Calculated properties

Within r2SCAN meta-GGA, Hf3Al (P63/mmc, no. 194) is found to have a convex hull distance ΔE_hull of 18 meV/atom, an atomisation energy per atom of 5.91 eV/atom, a DOS at EF of 0.53 per eV per atom, a bare Sommerfeld coefficient of 4.96 mJ/(mol K²), a calculated density of 11.52 g/cc and a heat of formation with spin-orbit effects included of -0.242 eV/atom.
Ni4Pt7Al (P-1, no. 2) was studied in r2SCAN meta-GGA, where its convex hull distance ΔE_hull equals 81 meV/atom, its atomisation energy per atom equals 5.42 eV/atom, its DOS at EF equals 0.84 per eV per atom, its bare Sommerfeld coefficient equals 23.9 mJ/(mol K²), its calculated density equals 16.35 g/cc and its heat of formation with spin-orbit effects included equals -0.244 eV/atom.
ScNiAlN (P4/nmm) was studied in r2SCAN meta-GGA, where its convex hull distance ΔE_hull equals 380 meV/atom, its atomisation energy per atom equals 5.31 eV/atom, its DOS at EF equals 0.35 per eV per atom, its bare Sommerfeld coefficient equals 3.28 mJ/(mol K²) and its calculated density equals 4.69 g/cc.
Ca3Pd4Bi8 (Pbam, no. 55) was studied in r2SCAN+rVV10, where its convex hull distance ΔE_hull equals 0.0 meV/atom, its atomisation energy per atom equals 3.55 eV/atom, its DOS at EF equals 0.37 per eV per atom, its bare Sommerfeld coefficient equals 13.1 mJ/(mol K²), its calculated density equals 9.55 g/cc and its heat of formation with spin-orbit effects included equals -0.537 eV/atom.
Y3Au5 (P-62m, no. 189) was studied in r2SCAN meta-GGA, where its convex hull distance ΔE_hull equals 52 meV/atom, its atomisation energy per atom equals 4.56 eV/atom, its DOS at EF equals 0.48 per eV per atom, its bare Sommerfeld coefficient equals 9.12 mJ/(mol K²), its calculated density equals 11.76 g/cc and its heat of formation with spin-orbit effects included equals -0.910 eV/atom.
Sc2Te (I4/mmm, no. 139) was studied in r2SCAN meta-GGA, where its convex hull distance ΔE_hull equals 41 meV/atom, its atomisation energy per atom equals 4.32 eV/atom, its DOS at EF equals 0.54 per eV per atom, its bare Sommerfeld coefficient equals 3.84 mJ/(mol K²), its calculated density equals 5.29 g/cc and its heat of formation with spin-orbit effects included equals -0.875 eV/atom.
Within r2SCAN meta-GGA, Li3SmBi2 (P-3m1) (remark: 4f levels left out) is found to have a convex hull distance ΔE_hull of 0.0 meV/atom, a DOS at EF of 0.03 per eV per atom, a bare Sommerfeld coefficient of 0.36 mJ/(mol K²), a calculated density of 7.01 g/cc and a heat of formation with spin-orbit effects included of -0.810 eV/atom.
ScZnIn2 (Ama2, no. 40) was studied in r2SCAN meta-GGA, where its convex hull distance ΔE_hull equals 86 meV/atom, its atomisation energy per atom equals 2.88 eV/atom, its DOS at EF equals 0.31 per eV per atom, its bare Sommerfeld coefficient equals 2.96 mJ/(mol K²) and its calculated density equals 6.86 g/cc.
Ru2ZrGa (P4/mmm, no. 123) was studied in r2SCAN meta-GGA, where its convex hull distance ΔE_hull equals 35 meV/atom, its atomisation energy per atom equals 5.85 eV/atom, its DOS at EF equals 0.47 per eV per atom, its bare Sommerfeld coefficient equals 4.44 mJ/(mol K²) and its calculated density equals 9.77 g/cc.
Y2MnCo2 (Immm) was studied in r2SCAN meta-GGA, where its convex hull distance ΔE_hull equals 57 meV/atom, its atomisation energy per atom equals 4.27 eV/atom, its DOS at EF equals 0.50 per eV per atom, its bare Sommerfeld coefficient equals 5.90 mJ/(mol K²) and its calculated density equals 6.18 g/cc.
Within r2SCAN meta-GGA, La2TaPt4Ge3 (P-4m2) is found to have a convex hull distance ΔE_hull of 73 meV/atom, an atomisation energy per atom of 5.97 eV/atom, a DOS at EF of 0.70 per eV per atom, a bare Sommerfeld coefficient of 16.5 mJ/(mol K²), a calculated density of 12.21 g/cc and a heat of formation with spin-orbit effects included of -0.941 eV/atom.
Ca5InAl5 (P-6m2) was studied in r2SCAN meta-GGA, where its convex hull distance ΔE_hull equals 11 meV/atom, its atomisation energy per atom equals 3.17 eV/atom, its DOS at EF equals 0.43 per eV per atom, its bare Sommerfeld coefficient equals 11.2 mJ/(mol K²) and its calculated density equals 2.67 g/cc.
LaPd7O12 (Im-3, no. 204) was studied in r2SCAN meta-GGA, where its convex hull distance ΔE_hull equals 6 meV/atom, its atomisation energy per atom equals 4.27 eV/atom, its DOS at EF equals 0.40 per eV per atom, its bare Sommerfeld coefficient equals 18.6 mJ/(mol K²) and its calculated density equals 7.98 g/cc.
Fe9ZnGe2 (I4/mmm, no. 139) was studied in r2SCAN meta-GGA, where its convex hull distance ΔE_hull equals 51 meV/atom, its atomisation energy per atom equals 4.28 eV/atom, its DOS at EF equals 0.50 per eV per atom, its bare Sommerfeld coefficient equals 14.2 mJ/(mol K²) and its calculated density equals 8.16 g/cc.
Ti6MoCu (I4/mmm, no. 139) was studied in r2SCAN meta-GGA, where its convex hull distance ΔE_hull equals 49 meV/atom, its atomisation energy per atom equals 4.73 eV/atom, its DOS at EF equals 1.06 per eV per atom, its bare Sommerfeld coefficient equals 19.92 mJ/(mol K²) and its calculated density equals 5.72 g/cc.
Within r2SCAN meta-GGA, Co4Pt5 (I4/mmm, no. 139) is found to have a convex hull distance ΔE_hull of 48 meV/atom, an atomisation energy per atom of 5.35 eV/atom, a DOS at EF of 0.73 per eV per atom, a bare Sommerfeld coefficient of 15.57 mJ/(mol K²), a calculated density of 16.5 g/cc and a heat of formation with spin-orbit effects included of -0.084 eV/atom.
Within r2SCAN meta-GGA, LaFe2GeSi (I4mm) is found to have a convex hull distance ΔE_hull of 72 meV/atom, an atomisation energy per atom of 4.82 eV/atom, a DOS at EF of 0.43 per eV per atom, a bare Sommerfeld coefficient of 5.05 mJ/(mol K²) and a calculated density of 6.58 g/cc.
Within r2SCAN meta-GGA, Hf5MoFe4 (P4/mmm, no. 123) is found to have a convex hull distance ΔE_hull of 101 meV/atom, an atomisation energy per atom of 5.69 eV/atom, a DOS at EF of 0.61 per eV per atom, a bare Sommerfeld coefficient of 14.5 mJ/(mol K²), a calculated density of 12.52 g/cc and a heat of formation with spin-orbit effects included of -0.090 eV/atom.
Within r2SCAN meta-GGA, V8Ga2P (C2/m, no. 12) is found to have a convex hull distance ΔE_hull of 105 meV/atom, an atomisation energy per atom of 4.56 eV/atom, a DOS at EF of 0.72 per eV per atom, a bare Sommerfeld coefficient of 18.6 mJ/(mol K²) and a calculated density of 6.59 g/cc.
Within r2SCAN meta-GGA, Ba8Ni2Cu (C2/m, no. 12) is found to have a convex hull distance ΔE_hull of 104 meV/atom, an atomisation energy per atom of 2.59 eV/atom, a DOS at EF of 0.65 per eV per atom, a bare Sommerfeld coefficient of 16.9 mJ/(mol K²) and a calculated density of 4.04 g/cc.
Within r2SCAN+rVV10, TaWSe4 (P-6m2, no. 187) is found to have a convex hull distance ΔE_hull of 19 meV/atom, an atomisation energy per atom of 5.35 eV/atom, a DOS at EF of 0.26 per eV per atom, a bare Sommerfeld coefficient of 3.72 mJ/(mol K²), a calculated density of 8.76 g/cc and a heat of formation with spin-orbit effects included of -0.744 eV/atom. In experiments on W0.50Ta0.50Se2 (alloy, CdCl2 type, R-3m), the density is 8.999 g/cm³ (powder, X-ray density).
Within r2SCAN meta-GGA, Sr7Ru4O19 (C2/m, no. 12) is found to have a convex hull distance ΔE_hull of 0.0 meV/atom, an atomisation energy per atom of 5.16 eV/atom, a DOS at EF of 0.41 per eV per atom, a bare Sommerfeld coefficient of 28.8 mJ/(mol K²) and a calculated density of 5.70 g/cc.
Within r2SCAN meta-GGA, Ni12Zn3Ga (P4/mmm, no. 123) is found to have a convex hull distance ΔE_hull of 18 meV/atom, an atomisation energy per atom of 4.09 eV/atom, a DOS at EF of 0.63 per eV per atom, a bare Sommerfeld coefficient of 23.8 mJ/(mol K²) and a calculated density of 9.12 g/cc.
Zr3Co (Cmcm, no. 63) was studied in r2SCAN meta-GGA, where its convex hull distance ΔE_hull equals 24 meV/atom, its atomisation energy per atom equals 5.58 eV/atom, its DOS at EF equals 0.98 per eV per atom, its bare Sommerfeld coefficient equals 9.28 mJ/(mol K²) and its calculated density equals 6.93 g/cc. Measurements on it find a density of 7.07 g/cm³ (PuBr3 (BRe3) type).
Within r2SCAN meta-GGA, Sr2NiIr3Ga4 (P-4m2, no. 115) is found to have a convex hull distance ΔE_hull of 39 meV/atom, an atomisation energy per atom of 4.67 eV/atom, a DOS at EF of 0.38 per eV per atom, a bare Sommerfeld coefficient of 9.0 mJ/(mol K²), a calculated density of 9.68 g/cc and a heat of formation with spin-orbit effects included of -0.558 eV/atom.
Sc2RuGa2 (C2/m, no. 12) was studied in r2SCAN meta-GGA, where its convex hull distance ΔE_hull equals 84 meV/atom, its atomisation energy per atom equals 4.63 eV/atom, its DOS at EF equals 0.39 per eV per atom, its bare Sommerfeld coefficient equals 4.65 mJ/(mol K²) and its calculated density equals 6.07 g/cc.
Within r2SCAN meta-GGA, Er4Ni13C4 (Cmmm, no. 65) is found to have a convex hull distance ΔE_hull of 0.0 meV/atom, a DOS at EF of 0.47 per eV per atom, a bare Sommerfeld coefficient of 23.3 mJ/(mol K²) and a calculated density of 9.40 g/cc.
MnFeZn2 (Cmmm, no. 65) was studied in r2SCAN meta-GGA, where its convex hull distance ΔE_hull equals 37 meV/atom, its atomisation energy per atom equals 2.75 eV/atom, its DOS at EF equals 0.54 per eV per atom, its bare Sommerfeld coefficient equals 5.12 mJ/(mol K²) and its calculated density equals 7.67 g/cc.
Sr5Ag2Ga2 (Cmce) was studied in r2SCAN meta-GGA, where its convex hull distance ΔE_hull equals 65 meV/atom, its atomisation energy per atom equals 2.56 eV/atom, its DOS at EF equals 0.81 per eV per atom, its bare Sommerfeld coefficient equals 17.19 mJ/(mol K²) and its calculated density equals 4.37 g/cc.
Ti6ZnTe2 (P-62m, no. 189) was studied in r2SCAN meta-GGA, where its convex hull distance ΔE_hull equals 33 meV/atom, its atomisation energy per atom equals 4.21 eV/atom, its DOS at EF equals 0.46 per eV per atom, its bare Sommerfeld coefficient equals 9.81 mJ/(mol K²), its calculated density equals 6.26 g/cc and its heat of formation with spin-orbit effects included equals -0.416 eV/atom.
Within r2SCAN meta-GGA, Sr2Ag2Al (Fdd2, no. 43) is found to have a convex hull distance ΔE_hull of 10 meV/atom, an atomisation energy per atom of 2.87 eV/atom, a DOS at EF of 0.77 per eV per atom, a bare Sommerfeld coefficient of 9.05 mJ/(mol K²) and a calculated density of 5.06 g/cc.
Ba2Au4GaSi3 (P-4m2, no. 115) was studied in r2SCAN meta-GGA, where its convex hull distance ΔE_hull equals 41 meV/atom, its atomisation energy per atom equals 3.97 eV/atom, its DOS at EF equals 0.43 per eV per atom, its bare Sommerfeld coefficient equals 10.1 mJ/(mol K²), its calculated density equals 9.35 g/cc and its heat of formation with spin-orbit effects included equals -0.536 eV/atom.